Compound	Symmetry	Case	Functional	Remark	Result
α-GeTe	R3m	Zn on Ge's site, in the growth that favours it most	r2SCAN+rVV10 with HSE06 band edges	further charges may be stable	E_form at the VBM (q = 0) 0.62 eV; E_form at the VBM (q = -1) 1.37 eV
ordered Mg0.75Hg0.25O	#65	Ni incorporated on the Mg sublattice (Ni_{Mg}), 2a site (0, 0, 0), in equilibrium with the host's decomposition products	r2SCAN with HSE06 band edges	-	E_form at the VBM (q = +2) -1.96 eV
LaAlO3	Cmcm	Al on La's site, site 8e at 0.33 0 0, in the growth that favours it most	r2SCAN with HSE06 band edges	-	E_form at the VBM (q = +3) 1.93 eV; E_form at the VBM (q = +2) 2.38 eV; E_form at the VBM (q = +1) 1.65 eV; E_form at the VBM (q = 0) 2.94 eV; E_form at the VBM (q = -1) 8.03 eV; E_form at the VBM (q = -2) 14.01 eV
MgSiP2	#33	Al incorporated on the Mg sublattice (Al_{Mg}), in the growth limit that most favours this defect	r2SCAN with HSE06 band edges	-	E_form at the VBM (q = +1) -1.00 eV; E_form at the VBM (q = 0) 1.27 eV
Sr2ZnS3	Pnma	Sr on Zn's site, in the growth that favours it most	r2SCAN with HSE06 band edges	-	E_form at the VBM (q = +2) 2.51 eV; E_form at the VBM (q = +1) 1.83 eV; E_form at the VBM (q = 0) 2.16 eV
RuPS	#14	Ru-site vacancy (V_{Ru}), in the growth limit that most favours this defect	r2SCAN with HSE06 band edges	further charges may be stable	E_form at the VBM (q = +4) 2.83 eV; E_form at the VBM (q = +2) 2.74 eV; E_form at the VBM (q = +1) 2.52 eV; E_form at the VBM (q = 0) 3.20 eV; E_form at the VBM (q = -1) 4.08 eV; E_form at the VBM (q = -2) 5.19 eV
DyBi2O4I	#123	N incorporated on the O sublattice (N_{O}), in the growth limit that most favours this defect	r2SCAN with HSE06 band edges	-	E_form at the VBM (q = +3) 1.87 eV; E_form at the VBM (q = +2) 2.27 eV; E_form at the VBM (q = 0) 3.46 eV; E_form at the VBM (q = -1) 4.38 eV
stannite Cu2ZnSnSe4	-	antisite Zn on the Sn sublattice (Zn_{Sn}), in the growth limit that most favours this defect	r2SCAN with HSE06 band edges	further charges may be stable	E_form at the VBM (q = -2) 2.08 eV
Hf3O3N2	#8	N interstitial (N_{i}), in the growth limit that most favours this defect	r2SCAN with HSE06 band edges	further charges may be stable	E_form at the VBM (q = +5) -2.97 eV; E_form at the VBM (q = +4) -2.00 eV; E_form at the VBM (q = +3) -1.25 eV; E_form at the VBM (q = +2) 0.12 eV; E_form at the VBM (q = +1) 1.06 eV; E_form at the VBM (q = 0) 2.55 eV
AsP	#12	interstitial H atom (H_{i}), in the growth limit that most favours this defect	r2SCAN+rVV10 with HSE06 band edges	-	E_form at the VBM (q = -1) 1.54 eV
α-Si3N4	-	interstitial Zn atom (Zn_{i}), in the growth limit that most favours this defect	r2SCAN with HSE06 band edges	further charges may be stable	E_form at the VBM (q = +2) -2.27 eV; E_form at the VBM (q = +1) 0.45 eV; E_form at the VBM (q = 0) 3.92 eV; E_form at the VBM (q = -1) 9.51 eV; E_form at the VBM (q = -2) 14.95 eV; E_form at the VBM (q = -3) 21.31 eV
Ba2Mg3F10	C2/m	interstitial Mg, in the growth that favours it most	r2SCAN with HSE06 band edges	further charges may be stable	E_form at the VBM (q = +2) -11.59 eV; E_form at the VBM (q = +1) -3.26 eV; E_form at the VBM (q = 0) 5.43 eV